Compound; Symmetry; Theory; Width of the energy range where the principal components of Re ε differ in sign [eV]; Average imaginary part of the interband relative permittivity (800–2500 nm)
La3Cu2In7; Cmmm, no. 65; DFT (r2SCAN); 0.00; 40